Crystal & Space group & Case & Functional & Remark & Result \\
\hline
amorphous Si54Al46 oxynitride with 41% N & - & - & r²SCAN+rVV10 & a learned potential made the glass & material density 2.92 g/cm³ \\
delafossite AgScO2 & R-3m & interstitial O & r²SCAN with HSE06 band edges & - & (-/2-) level relative to the valence band maximum 2.44 eV; (-/2-) level's depth below the conduction band minimum 1.07 eV \\
Im-3m Li(110) on Fd-3m LuIr2(110) & - & - & r²SCAN+rVV10 & - & ideal work of separation (W$_{sep}$) 2.77 J m-2; shortest distance across the interface 2.42 Å; work function of the film minus that of the substrate -1.50 eV \\
ScGe$_2$TaO$_8$ & I-4m2, #119 & - & DFT-r2SCAN & - & cell volume per atom 11.2 Å³ per atom \\
Mg$_2$(BO$_3$)F & Pnma, #62 & - & DFT-r2SCAN & - & B$_0$ 132 GPa \\
Hf$_4$SnS$_3$Se$_7$ & P3m1, #156 & - & PET-MAD-S 1.6+D3(BJ) (machine-learned potential) & - & E$_f$ -1.41 eV per atom \\
glassy 45.1TiO$_2$–22La$_2$O$_3$–32.9HfO$_2$ (mol%) & - & - & r²SCAN+rVV10 & a learned potential made the glass & minimum thermal conductivity at 300 K (Cahill-Pohl model) 0.89 W m-1 K-1; high-T Cahill-Watson-Pohl minimum thermal conductivity 0.99 W m-1 K-1; longitudinal elastic wave speed 4.98 km s⁻¹; shear wave velocity 2.55 km s⁻¹ \\
In$_4$GeS$_3$ (100) surface & I4/mmm, #139 & 5.6 Å thin film & DFT-PBEsol & doubtful & near-Fermi-level density of states (DOS, window half-width ≈ 0.2 eV) 0.252 states/eV per atom \\
glassy Si$_{42.86}$N$_{57.14}$ & - & Zn$_\text{i}$ center & DFT-HSE06 & this method failed its lab check in oxides; a learned potential made the glass & standard deviation of the (+2/+1) charge transition level above the VBM across sites 0.34 eV; standard deviation of the (+1/0) charge transition level above the VBM across sites 0.24 eV; standard deviation of the (+2/0) charge transition level above the VBM across sites 0.25 eV \\
Cr (111)/rhombohedral Al$_2$O$_3$ (0001) & - & - & r²SCAN+rVV10 & - & shortest distance across the interface 2.14 Å; interfacial dipole 1.20 eV \\
V$_3$RhIr$_2$ & P4/mmm, #123 & - & r²SCAN+SOC & - & μ₀M_spin 0.26 T \\
ordered K$_{1.5}$Li$_{0.5}$ThO$_3$ & C2/m, #12 & - & DFT-r2SCAN & - & cell volume per atom 17.4 Å³ per atom \\
HoCo6Ge6 & P6/mmm & - & DFT-r2SCAN & 4f moments left out & logarithmic volume derivative of the magnetic moment 8.53; bulk modulus 145 GPa \\
uranyl chloride & Pnma, #62 & V$_\text{Cl}$ center & r²SCAN with HSE06 band edges & further charges may be stable & ZPL for capture of a valence-band hole (initial charge state 0) 2.46 eV; d$_{FC}$ (hole capture, initial charge state 0) 0.62 eV; mean phonon energy ħω for hole capture at q = 0 67 meV; classical nonradiative hole-trapping barrier (defect charge 0 before capture) 1.36 eV; luminescence peak if a centre of charge 0 captures a hole radiatively 1.84 eV; emission FWHM at 300 K for hole capture in charge state 0 0.52 eV \\
arsenic triselenide & P-1, #2 & V$_\text{As}$ center, Wyckoff position 2i (0.06, 0.13, 0.16) & r²SCAN+rVV10 with HSE06 band edges & further charges may be stable; From another starting structure this defect rearranged the whole cell, so a lower form exists, its energies are upper limits, and its levels may be wrong & full width at half maximum of the emission band at 300 K for electron capture at charge 0 0.36 eV \\
Ba2PdPtIn4 & Amm2 & - & DFT-r2SCAN & - & (ρλ)_max (worst transport axis) 23.2 ×10⁻¹⁶ Ω m² \\